NaCl-type CaSe, -1.2% biaxial strain in the (001) plane; DFT-PBEsol; theoretical density 4.005 g/cc; average nearest-neighbor distance ⟨d<sub>NN</sub>⟩ 2.896 angstrom; shortest Ca nearest-neighbour distance 2.896 angstrom; longest Ca–neighbour distance in the first coordination sphere 2.942 angstrom; out-of-plane strain normal to (001) 0.382 %; vs lab value: unstrained CaSe (Fm-3m): density = 3.82 g/cm³
La<sub>6</sub>InGa (P4/mmm, #123); r2SCAN+rVV10; theoretical density 6.88 g/cc; Fermi-level density of states 1.509 per eV per atom